Calculated properties

r2SCAN with the gap of HSE06, with independent particles gives BaCu2(AsO4)2 (#14) a film's extinction coefficient k at 365 nm of 0.00 and a film's refractive index n at 365 nm of 1.91.
r2SCAN, with independent particles predicts that Ti4CrBi2 (#140) has a film's extinction coefficient k at 365 nm of 3.06 and a film's refractive index n at 365 nm of 3.11.
r2SCAN, with independent particles predicts that Zr2TlC MAX phase has a film's extinction coefficient k at 365 nm of 2.12 and a film's refractive index n at 365 nm of 2.57.
r2SCAN with the gap of HSE06, with independent particles gives Hf4Ni4Ga2SbAs (#121) a film's extinction coefficient k at 365 nm of 2.57 and a film's refractive index n at 365 nm of 4.13.
r2SCAN, with independent particles gives L21 Ni2NbGa a film's extinction coefficient k at 365 nm of 3.54 and a film's refractive index n at 365 nm of 3.86.
r2SCAN, with independent particles predicts that Zr3BiN (#63) has a film's extinction coefficient k at 365 nm of 2.17 and a film's refractive index n at 365 nm of 2.85.